DFT results

* Sc3Zn3O (Fd-3m): r2SCAN meta-GGA calculated band gap Eg 0.00 eV
* Mg2ZnHgSe4 (Cm): HSE06 hybrid DFT calculated band gap Eg 1.98 eV